First-principles data

Ba3MoO6 (R-3, No. 148), conduction-band electrons | HSE06 + SOC | thermopower at 600 K for a doping level of 1e+18 cm⁻³: -705 μV/K | thermopower at 600 K for a doping level of 1e+19 cm⁻³: -507 μV/K | thermopower at 600 K for a doping level of 1e+20 cm⁻³: -310 μV/K | thermopower at 600 K for a doping level of 1e+21 cm⁻³: -124 μV/K
Cs2PdSb2 (Cmcm, No. 63), p-type conduction | r2SCAN + SOC (remark: The undoped crystal's own electrons and holes change the coefficient by 10 μV/K or more up to 10¹⁹ per cm³ at 900 K, and the second set's often at heavier doping and lower temperature too. Those values, of which some even have their sign reversed, hang on the gap, and on giving electrons and holes the same relaxation time. HSE06 gives these bands a gap of 1.23 eV) | thermopower at 600 K for a doping level of 1e+18 cm⁻³: 723 μV/K | thermopower at 600 K for a doping level of 1e+19 cm⁻³: 533 μV/K | thermopower at 600 K for a doping level of 1e+20 cm⁻³: 336 μV/K | thermopower at 600 K for a doping level of 1e+21 cm⁻³: 148 μV/K
Ag3VO4 (C2/c), electrons | r2SCAN + SOC (remark: The undoped crystal's own electrons and holes change the coefficient by 10 μV/K or more up to 10¹⁸ per cm³ at 900 K, and the second set's often at heavier doping and lower temperature too. Those values hang on the gap, and on giving electrons and holes the same relaxation time. r2SCAN usually makes a gap too narrow. HSE06 gives these bands a gap of 2.03 eV) | thermopower at 600 K for a doping level of 1e+18 cm⁻³: -677 μV/K | thermopower at 600 K for a doping level of 1e+19 cm⁻³: -479 μV/K | thermopower at 600 K for a doping level of 1e+20 cm⁻³: -282 μV/K | thermopower at 600 K for a doping level of 1e+21 cm⁻³: -97 μV/K
lithium tantalate (Pnma, No. 62), p-type conduction | r2SCAN + SOC | thermopower at 600 K for a doping level of 1e+18 cm⁻³: 792 μV/K | thermopower at 600 K for a doping level of 1e+19 cm⁻³: 594 μV/K | thermopower at 600 K for a doping level of 1e+20 cm⁻³: 396 μV/K | thermopower at 600 K for a doping level of 1e+21 cm⁻³: 206 μV/K
Ba6PtS5 (C2/m), electrons | r2SCAN + SOC | thermopower at 600 K for a doping level of 1e+18 cm⁻³: -743 μV/K | thermopower at 600 K for a doping level of 1e+19 cm⁻³: -545 μV/K | thermopower at 600 K for a doping level of 1e+20 cm⁻³: -346 μV/K | thermopower at 600 K for a doping level of 1e+21 cm⁻³: -142 μV/K
CuAu-I Ga0.5Al0.5As, conduction-band electrons | HSE06 + SOC | thermopower at 600 K for a doping level of 1e+18 cm⁻³: -468 μV/K | thermopower at 600 K for a doping level of 1e+19 cm⁻³: -280 μV/K | thermopower at 600 K for a doping level of 1e+20 cm⁻³: -145 μV/K | thermopower at 600 K for a doping level of 1e+21 cm⁻³: -73 μV/K
gallium vanadate (C2/m, No. 12), conduction-band electrons | HSE06 + SOC | thermopower at 600 K for a doping level of 1e+18 cm⁻³: -835 μV/K | thermopower at 600 K for a doping level of 1e+19 cm⁻³: -637 μV/K | thermopower at 600 K for a doping level of 1e+20 cm⁻³: -438 μV/K | thermopower at 600 K for a doping level of 1e+21 cm⁻³: -238 μV/K
Sr2ZnAsP (Cmc21, No. 36), p-type conduction | HSE06 + SOC | thermopower at 600 K for a doping level of 1e+18 cm⁻³: 532 μV/K | thermopower at 600 K for a doping level of 1e+19 cm⁻³: 338 μV/K | thermopower at 600 K for a doping level of 1e+20 cm⁻³: 174 μV/K | thermopower at 600 K for a doping level of 1e+21 cm⁻³: 72 μV/K
HgZnS2 (Pmn21), holes | HSE06 + SOC | thermopower at 600 K for a doping level of 1e+18 cm⁻³: 611 μV/K | thermopower at 600 K for a doping level of 1e+19 cm⁻³: 413 μV/K | thermopower at 600 K for a doping level of 1e+20 cm⁻³: 220 μV/K | thermopower at 600 K for a doping level of 1e+21 cm⁻³: 87 μV/K
SrAuScSe3 (P21/m, No. 11), conduction-band electrons | r2SCAN + SOC (remark: The undoped crystal's own electrons and holes change the coefficient by 10 μV/K or more up to 10¹⁹ per cm³ at 300 K, up to 10²⁰ at 600 K and up to 10²⁰ at 900 K, and the second set's often at heavier doping and lower temperature too. Those values hang on the gap, and on giving electrons and holes the same relaxation time. r2SCAN usually makes a gap too narrow. HSE06 gives these bands a gap of 0.50 eV) | thermopower at 600 K for a doping level of 1e+18 cm⁻³: -15 μV/K | thermopower at 600 K for a doping level of 1e+19 cm⁻³: -49 μV/K | thermopower at 600 K for a doping level of 1e+20 cm⁻³: -125 μV/K
Ba3ZnTa2O9 (P-3m1), holes | r2SCAN + SOC | thermopower at 600 K for a doping level of 1e+18 cm⁻³: 847 μV/K | thermopower at 600 K for a doping level of 1e+19 cm⁻³: 649 μV/K | thermopower at 600 K for a doping level of 1e+20 cm⁻³: 450 μV/K | thermopower at 600 K for a doping level of 1e+21 cm⁻³: 254 μV/K
AgAlTe2 (I-42d), holes | HSE06 + SOC | thermopower at 600 K for a doping level of 1e+18 cm⁻³: 551 μV/K | thermopower at 600 K for a doping level of 1e+19 cm⁻³: 358 μV/K | thermopower at 600 K for a doping level of 1e+20 cm⁻³: 191 μV/K | thermopower at 600 K for a doping level of 1e+21 cm⁻³: 75 μV/K
CaO2 (I4/mmm), electrons | r2SCAN + SOC | thermopower at 600 K for a doping level of 1e+18 cm⁻³: -778 μV/K | thermopower at 600 K for a doping level of 1e+19 cm⁻³: -580 μV/K | thermopower at 600 K for a doping level of 1e+20 cm⁻³: -384 μV/K | thermopower at 600 K for a doping level of 1e+21 cm⁻³: -209 μV/K
lithium orthogermanate (Cmcm, No. 63), p-type conduction | r2SCAN + SOC | thermopower at 600 K for a doping level of 1e+18 cm⁻³: 840 μV/K | thermopower at 600 K for a doping level of 1e+19 cm⁻³: 642 μV/K | thermopower at 600 K for a doping level of 1e+20 cm⁻³: 444 μV/K | thermopower at 600 K for a doping level of 1e+21 cm⁻³: 252 μV/K
KAl(BH4)4 (Fddd, No. 70), conduction-band electrons | r2SCAN + SOC | thermopower at 600 K for a doping level of 1e+18 cm⁻³: -714 μV/K | thermopower at 600 K for a doping level of 1e+19 cm⁻³: -516 μV/K | thermopower at 600 K for a doping level of 1e+20 cm⁻³: -320 μV/K | thermopower at 600 K for a doping level of 1e+21 cm⁻³: -136 μV/K
V2O5 (C2/m), holes | r2SCAN + SOC | thermopower at 600 K for a doping level of 1e+18 cm⁻³: 804 μV/K | thermopower at 600 K for a doping level of 1e+19 cm⁻³: 606 μV/K | thermopower at 600 K for a doping level of 1e+20 cm⁻³: 408 μV/K | thermopower at 600 K for a doping level of 1e+21 cm⁻³: 212 μV/K